Calculated properties

ZnIn2SnSb4 (I-42m, no. 121) was studied in r2SCAN+rVV10, where its aa component of the lattice thermal conductivity tensor at room temperature (BTE with r2SCAN force constants) equals 11.24 W m⁻¹ K⁻¹, its κ_L along b at room temperature (r2SCAN, phonon BTE) equals 11.24 W m⁻¹ K⁻¹, its c-axis κ_lat at room temperature from first-principles Boltzmann transport (r²SCAN) equals 10.71 W m⁻¹ K⁻¹, its κ-weighted median phonon MFP (r2SCAN, BTE, 300 K) equals 210.8 nm, its directionally averaged lattice thermal conductivity κ_l at room temperature for a monoisotopic composition (Peierls–Boltzmann equation, r2SCAN) equals 11.18 W m⁻¹ K⁻¹ and its τ_4ph⁻¹/τ_tot⁻¹ for heat-carrying modes (r2SCAN-BTE, T = 300 K) equals 19.5 %.

Within r2SCAN+rVV10, BaPdS2 (Cmcm, no. 63) is found to have an aa component of the lattice thermal conductivity tensor at room temperature (BTE with r2SCAN force constants) of 1.89 W m⁻¹ K⁻¹, a κ_L along b at room temperature (r2SCAN, phonon BTE) of 1.91 W m⁻¹ K⁻¹, a c-axis κ_lat at room temperature from first-principles Boltzmann transport (r²SCAN) of 2.91 W m⁻¹ K⁻¹, a κ-weighted median phonon MFP (r2SCAN, BTE, 300 K) of 8.8 nm, a directionally averaged lattice thermal conductivity κ_l at room temperature for a monoisotopic composition (Peierls–Boltzmann equation, r2SCAN) of 2.26 W m⁻¹ K⁻¹ and a τ_4ph⁻¹/τ_tot⁻¹ for heat-carrying modes (r2SCAN-BTE, T = 300 K) of 17.6 %.

CsSmO2 (P6_3/mmc, no. 194) was studied in r2SCAN meta-GGA, where its aa component of the lattice thermal conductivity tensor at room temperature (BTE with r2SCAN force constants) equals 7.05 W m⁻¹ K⁻¹, its κ_L along b at room temperature (r2SCAN, phonon BTE) equals 7.05 W m⁻¹ K⁻¹, its c-axis κ_lat at room temperature from first-principles Boltzmann transport (r²SCAN) equals 4.11 W m⁻¹ K⁻¹, its κ-weighted median phonon MFP (r2SCAN, BTE, 300 K) equals 20.0 nm, its directionally averaged lattice thermal conductivity κ_l at room temperature for a monoisotopic composition (Peierls–Boltzmann equation, r2SCAN) equals 6.14 W m⁻¹ K⁻¹ and its τ_4ph⁻¹/τ_tot⁻¹ for heat-carrying modes (r2SCAN-BTE, T = 300 K) equals 10.4 %.

Within r2SCAN meta-GGA, Sc3CrO6 (R-3, no. 148) (remark: without scattering by spins) is found to have an aa component of the lattice thermal conductivity tensor at room temperature (BTE with r2SCAN force constants) of 19.53 W m⁻¹ K⁻¹, a κ_L along b at room temperature (r2SCAN, phonon BTE) of 19.53 W m⁻¹ K⁻¹, a c-axis κ_lat at room temperature from first-principles Boltzmann transport (r²SCAN) of 17.35 W m⁻¹ K⁻¹, a directionally averaged lattice thermal conductivity κ_l at room temperature for a monoisotopic composition (Peierls–Boltzmann equation, r2SCAN) of 18.83 W m⁻¹ K⁻¹ and a highest principal lattice thermal conductivity (LTC) at room temperature from an r2SCAN phonon BTE calculation of 19.53 W m⁻¹ K⁻¹.

Within r2SCAN meta-GGA, SrLa2Te4 (I-42d) is found to have an aa component of the lattice thermal conductivity tensor at room temperature (BTE with r2SCAN force constants) of 1.02 W m⁻¹ K⁻¹, a κ_L along b at room temperature (r2SCAN, phonon BTE) of 1.02 W m⁻¹ K⁻¹, a c-axis κ_lat at room temperature from first-principles Boltzmann transport (r²SCAN) of 1.05 W m⁻¹ K⁻¹, a κ-weighted median phonon MFP (r2SCAN, BTE, 300 K) of 8.0 nm, a directionally averaged lattice thermal conductivity κ_l at room temperature for a monoisotopic composition (Peierls–Boltzmann equation, r2SCAN) of 1.04 W m⁻¹ K⁻¹ and a τ_4ph⁻¹/τ_tot⁻¹ for heat-carrying modes (r2SCAN-BTE, T = 300 K) of 9.5 %.

wurtsalt ZnZrN2 (P3m1) was studied in r2SCAN meta-GGA, where its aa component of the lattice thermal conductivity tensor at room temperature (BTE with r2SCAN force constants) equals 8.31 W m⁻¹ K⁻¹, its κ_L along b at room temperature (r2SCAN, phonon BTE) equals 8.31 W m⁻¹ K⁻¹, its c-axis κ_lat at room temperature from first-principles Boltzmann transport (r²SCAN) equals 7.46 W m⁻¹ K⁻¹, its κ-weighted median phonon MFP (r2SCAN, BTE, 300 K) equals 20.9 nm, its directionally averaged lattice thermal conductivity κ_l at room temperature for a monoisotopic composition (Peierls–Boltzmann equation, r2SCAN) equals 8.21 W m⁻¹ K⁻¹ and its τ_4ph⁻¹/τ_tot⁻¹ for heat-carrying modes (r2SCAN-BTE, T = 300 K) equals 9.7 %.

Cd2ZnS3 (Imm2, no. 44) was studied in r2SCAN meta-GGA, where its aa component of the lattice thermal conductivity tensor at room temperature (BTE with r2SCAN force constants) equals 11.01 W m⁻¹ K⁻¹, its κ_L along b at room temperature (r2SCAN, phonon BTE) equals 9.23 W m⁻¹ K⁻¹, its c-axis κ_lat at room temperature from first-principles Boltzmann transport (r²SCAN) equals 10.10 W m⁻¹ K⁻¹, its κ-weighted median phonon MFP (r2SCAN, BTE, 300 K) equals 154.5 nm, its directionally averaged lattice thermal conductivity κ_l at room temperature for a monoisotopic composition (Peierls–Boltzmann equation, r2SCAN) equals 10.56 W m⁻¹ K⁻¹ and its τ_4ph⁻¹/τ_tot⁻¹ for heat-carrying modes (r2SCAN-BTE, T = 300 K) equals 24.1 %.